Compound	Space group	System	Theory	Remark	Result	measured
Ho₃SbO₃	C2/m	-	r2SCAN meta-GGA	-	valence-band Fröhlich constant 1.44; hole-polaron binding energy Eb 63 meV; polaron-renormalized hole effective mass 0.54 mₑ; mean polar LO phonon energy 42 meV	-
yttrium sulfide	Fddd	-	DFT (PBEsol)	-	lattice parameter a 7.871 Å; cell parameter along the b axis 10.96 Å; c-axis lattice parameter 23.31 Å; calculated density 3.621 g/cm^3; nearest-neighbor distance averaged over all atoms 2.699 Å	Y2S3 (δ, P21/m): density 3.87 g/cm³
HfNi₂Si₂	I4/mmm	at p = 15 GPa	DFT (PBEsol)	-	wavenumber of the lowest-lying optical phonon at the Brillouin zone centre (negative if imaginary) 163.7 cm^-1	-
10H-ZnS	P63mc	+0.75% shear strain between [11-20] and [1-100]	DFT (PBEsol)	-	hole effective mass mh* harmonically averaged over directions 0.390 mₑ; strain-induced change in total energy 0.107 meV/atom; shearing stress 0.264 GPa	unstrained ZnS (phase not stated): hole mass 0.58 m_e
Zn₄Sb₂IBr	I4̄	fixed Zn₄As₂IBr cell	DFT (PBEsol)	-	wavenumber of the lowest-lying optical phonon at the Brillouin zone centre (negative if imaginary) 18.81 cm^-1	-
TiIrGe	Ima2	-	r2SCAN meta-GGA	-	net spin moment with SOC 0.44 μB per formula unit	-
LiEuPSe₄	Ama2	-	DFT (PBE)	-	E_form -0.9 eV/atom	-
K₂SrSnSe₄	I4̄2m	-	r2SCAN+rVV10	-	calculated direct band gap with SOC 2.27 eV	-
Li₃Ti₃V₅Co₈Si₈	Pmm2	start: r²SCAN	G₀W₀@r2SCAN	-	lowest direct QP gap from one-shot GW starting from r2SCAN 1.01 eV	-
KV₅Te₈	C2/m	-	r2SCAN+rVV10	-	mean atoms-in-molecules (AIM) basin volume for K 23.2 Å3; mean atoms-in-molecules (AIM) basin volume for V 12.0 Å3; mean atoms-in-molecules (AIM) basin volume for Te 35.7 Å3	-
γ-tellurium dioxide	-	under uniaxial strain of +2% in the [001] direction, other dimensions fixed	HSE06+BSE	doubtful: a control may not isolate what it is meant to, or may not be quite as described	binding energy Eb of the lowest-energy direct exciton 0.529 eV; EX (lowest bright state) 4.056 eV; strong-absorption onset (α = 10 μm⁻¹) 3.878 eV	-
Ca₆RhCu₂	P2₁/c	-	r2SCAN meta-GGA	-	density of states at the Fermi energy 0.57 per eV per atom	-
Pb₂InNpBr₈	P2/m	-	r2SCAN+rVV10	-	V/N 37 Å3/atom	-
MgNiAl₄	Pmma	-	r2SCAN meta-GGA	-	real part of the dielectric constant at a wavelength of 633 nm -6.5; Im(ε) at 633 nm 42	-
silicon diselenide	P2₁/c	temp. 300 K	r2SCAN+rVV10	-	phonon frequency at which cumulative κ_lat reaches 50% of the total 37 cm^-1; phonon frequency at which cumulative κ_lat reaches 90% of the total 142 cm^-1	-
PuI2Cl	Immm	-	r2SCAN+rVV10	-	effective electron mass in the b direction 3.1 mₑ; electron effective mass me* along the a direction 7.0 mₑ	-
Zr₄GaSnN₂	P6̄m2	-	r2SCAN meta-GGA	-	perceptual lightness L* 79; colour parameter a* -2; yellowness (b*) -1; CIELAB chroma 2	-
Zn₄BeS₅	I4̄m2	-	r2SCAN meta-GGA	signs depend on the cell's orientation	electro-optical coefficient r51 1.36 pm/V; electro-optical coefficient r13 1.24 pm/V	-
MgZnAs₂	Pca2₁	-	r2SCAN meta-GGA	-	V/N 21 Å3/atom	-
LaNiRhIn₂	P4/nmm	-	r2SCAN meta-GGA	-	density of states at the Fermi energy 0.59 per eV per atom	-
Mg₂Pt₃O₈	C2/m	Mg monovacancy, at the chemical potentials of the host's decomposition phases	r2SCAN with HSE06 band edges	further charges may be stable	formation energy ΔEf with the Fermi level at the center of the bandgap 1.35 eV	-
orthorhombic IrGe(011) on a trigonal SiO₂(101̄0) substrate	-	-	r2SCAN+rVV10 with HSE06 band edges	this method failed a lab check: a barrier's change between two metals on one substrate	ΦBn 4.39 eV; ΦBp 3.47 eV	-
CsAsH₂	Cm	(010)-oriented surface, 5.9 Å slab	r2SCAN meta-GGA	-	E_surf 0.2 J m⁻²	-
C₄H₅LiO₂	C2/c	electrons as charge carriers	r2SCAN+SOC	The electrons are so heavy that they may hop rather than move in bands, which the calculation assumes	300 K Seebeck coefficient when doped to 1e+18 carriers per cubic centimeter -752 uV/K; 300 K Seebeck coefficient when doped to 1e+19 carriers per cubic centimeter -553 uV/K; 300 K Seebeck coefficient when doped to 1e+20 carriers per cubic centimeter -355 uV/K; 300 K Seebeck coefficient when doped to 1e+21 carriers per cubic centimeter -156 uV/K	-